[PET-MAD-S 1.6 (machine-learned potential)] Zn2STe (space group P3m1): conventional cell volume = 95.84 Å³, number of atoms in the cell = 4
[DFT-HSE06] MgCo2As2 (space group Fmmm) (remark: doubtful): conventional cell volume = 299.5 Å³, number of atoms in the cell = 20
[PET-OMAD-S+D3(BJ) (machine-learned potential)] MgZn5Se6 (magnesium zinc selenide) (space group Pmm2): conventional cell volume (Z = 1) = 266.8 Å³, volume per atom = 22.23 Å³
[DFT-r2SCAN] Sc-Ir-Sn compound ScIrSn (space group P-62m): conventional cell volume (9 atoms) = 169.2 Å³, volume per atom = 18.80 Å³
[CHGNet 0.3.0 (machine-learned potential)] Ca2Cu6P5 (calcium copper phosphide) (space group I4/mmm): conventional cell volume = 395.1 Å³, number of atoms in the cell = 26
[DFT (LDA)] Mo-Ag compound MoAg (space group Cmmm): conventional cell volume (4 atoms) = 61.38 Å³
[DFT-r2SCAN] V-Cr-Au compound V3Cr2Au (space group P4/mmm): conventional cell volume = 83.52 Å³, number of formula units Z = 1
[MACE-MPA-0 (machine-learned potential)] InGa5Sc2N8 (indium gallium scandium nitride) (space group P-42m): conventional cell volume = 206.1 Å³, number of formula units Z = 1